With DFT-HSE06, we obtain for the molybdenum aluminum oxide MoAlO4 in No. 65 (on the lattice of MoInO4) a lowest optical phonon at the zone centre (negative if imaginary) of -276.6 cm⁻¹.

Calculations on Ga5N2P3 in R3m with DFT-r2SCAN yield a lowest optical phonon at the zone centre (negative if imaginary) of 62.26 cm⁻¹.

With DFT-PBEsol, we obtain for Zr2Cr3Ir intermetallic in No. 166 (on the lattice of Zr2V3Ir) a lowest optical phonon at the zone centre (negative if imaginary) of 98.17 cm⁻¹.

Calculations on antiperovskite Sr3SnO (+2.4% biaxial strain in the (001) plane) with DFT-PBEsol yield a lowest optical phonon at the zone centre (negative if imaginary) of 73.94 cm⁻¹.

Calculations on TiNi2 in Fd-3m (+1.6% uniaxial strain along [001], other dimensions held) with DFT-r2SCAN yield a lowest optical phonon at the zone centre (negative if imaginary) of -30.19 cm⁻¹.

With PET-MAD-S 1.6 (machine-learned potential), we obtain for the francium potassium sodium arsenide FrKNaAs in No. 164 (remark: doubtful: it relaxed to a cell whose proportions differ from the given one's by over 8%) a lowest optical phonon at the zone centre (negative if imaginary) of 18.46 cm⁻¹.

With SevenNet-l3i5 (machine-learned potential), we obtain for RhNiAl2 intermetallic in No. 51 a lowest optical phonon at the zone centre (negative if imaginary) of 62.63 cm⁻¹.

With DFT-PBEsol, we obtain for the aluminum vanadium oxide AlVO4 in No. 216 (at 6 GPa) a lowest optical phonon at the zone centre (negative if imaginary) of -135.3 cm⁻¹.

Calculations on Ga2S2Te in No. 9 (+1.5% uniaxial strain along [100]) with DFT-r2SCAN yield a lowest optical phonon at the zone centre (negative if imaginary) of 55.04 cm⁻¹.

With DFT-r2SCAN, we obtain for antiperovskite Ca3SnO in Pm-3m (remark: doubtful) a lowest optical phonon at the zone centre (negative if imaginary) of 102.6 cm⁻¹.

Calculations on TiAu2 intermetallic in No. 139 (+2.4% biaxial strain in the (100) plane) with DFT-r2SCAN yield a lowest optical phonon at the zone centre (negative if imaginary) of 108.2 cm⁻¹.

With DFT-PBEsol, we obtain for the rubidium potassium thallium chloride Rb2KTlCl4 in No. 10 a lowest optical phonon at the zone centre (negative if imaginary) of 36.48 cm⁻¹, a mean electronic relative permittivity of 2.808 and a long-wavelength refractive index (mean over directions) of 1.676.